| Compound | Space group | Case | Method | Remark | Result |
|---|---|---|---|---|---|
| rocksalt HfN(001) surface | Fm$\bar{3}$m, No. 225 | 20.4 Å thick film | optB88-vdW | doubtful: it includes the strain energy of another functional's geometry | surface energy 1.84 J/m2 |
| DyNi2BeSi | P4/nmm, tetragonal | - | r²SCAN | - | formation energy -0.61 eV/atom |
| CuS(0001) surface | P$\bar{3}$m1, No. 164 | - | r²SCAN | - | work function 5.66 eV |
| RbCoGe$_2$O$_6$ | P$\bar{3}$1m, No. 162 | - | HSE06 | - | calculated least direct gap 5.04 eV |